Computed values

Compound & Symmetry & Method & Remark & Magnetic moment [μB per formula unit] \\
\hline
CrN & I4/mmm & r²SCAN & - & 0.00 \\
K$_{2}$Li$_{2}$PaTe$_{4}$ & C2/m, no. 12 & r2SCAN+rVV10 & - & 0.00 \\
MoReTe4 & P-6m2 & GGA-PBE & another spin order may be lower & 0.66 \\
orthorhombic LaVO$_{3}$ & - & GGA-PBE & - & 0.00 \\
Co$_{3}$PdNi$_{2}$ & P3m1, no. 156 & GGA-PBEsol & another spin order may be lower & 6.68 \\
LiCa$_{2}$H$_{4}$ & I4/mmm, no. 139 & r²SCAN & - & 1.00 \\
ScOs2 & P63/mmc & DFT-LDA & - & 0.00 \\
Bi2MnO2F5 & P-1 & r²SCAN & another spin order may be lower & 4.0 \\
Sr$_{3}$Cu$_{8}$Sn$_{4}$ & P6$_{3}$mc, no. 186 & GGA-PBEsol & - & 0.00 \\
Sc$_{3}$ZrO$_{6}$ & Ia-3, no. 206 & r2SCAN+rVV10 & - & 0.00 \\
UMg$_{2}$Pt$_{2}$ & I4/mmm, no. 139 & r²SCAN & the magnetic order is undecided & 2.62 \\
Cu$_{3}$Si & P6$_{3}$/mmc, no. 194 & r²SCAN & - & 0.00 \\
NiGeF$_{6}$ & R-3, no. 148 & r²SCAN & - & 0.00 \\
MgPd$_{6}$In$_{5}$ & Cmmm, no. 65 & r²SCAN & - & 0.00 \\
Mg2CoRuGe2 & Ibam & r²SCAN & - & 0.00 \\
Fe$_{4}$Co & Fmmm, no. 69 & RPBE & - & 11.26 \\
Fe3Co5 & Pmmm & r²SCAN & another spin order may be lower & 17.78 \\
HfMn$_{3}$B$_{2}$ & P6/mmm, no. 191 & r²SCAN & - & 5.75 \\
SmNiB$_{4}$ & Pbam, no. 55 & r²SCAN & 4f moments left out & 0.00 \\
FeScF$_{6}$ & R-3, no. 148 & DFT-LDA & other calculations of this phase find no net moment & 5.00 \\
CoFe$_{7}$ & Fm-3m, no. 225 & r²SCAN & another spin order may be lower & 21.44 \\
Li$_{8}$CeO$_{6}$ & R-3, no. 148 & HSE & - & 0.00 \\
Eu2RhSi3 & Pmm2 & r²SCAN & - & 0.08 \\
Nb2Mo2Se5Te3 & P3m1 & r2SCAN+rVV10+SOC & another spin order may be lower & 1.65 \\